Formula; Space group; Functional; Cell volume V (8 atoms) [Å³]; Volume per atom [Å³]
Zr2PtNi; P21/m; DFT (PBE); 145.4; 18.17